Computed values

crystal  symmetry  system  method  result
Mg₃Zn₃S₅Se  P1  uniaxial strain ε = -1.2% along [100]  DFT-PBEsol  hole effective mass m_h* harmonically averaged over directions 0.594 m_0; E(ε) − E(0) 0.643 meV atom⁻¹; σ_uniaxial (tensile > 0) -0.746 GPa
AgGa2PSe2  I-4m2  -  DFT-r2SCAN  hole effective mass m_h* harmonically averaged over directions 0.253 m_0